DFT results

ScB3O6 (C2)
functional: r2SCAN
E above hull: 42 meV per atom
cohesion energy: 6.84 eV/atom
ρ: 2.51 g/cm^3

amorphous Ge34Si30Te36
functional: r2SCAN+rVV10
remark: a learned potential made the glass
mass density: 4.695 g/cm^3
elastic modulus: 45.575 GPa
CN_avg: 3.287
average bond distance: 2.523 Å
energy of formation ΔEf: 0.101 eV/atom